chalcopyrite AgFeSe2 [No. 122] by RPBE -> Fe spin magnetic moment m_s 3.22 Bohr magnetons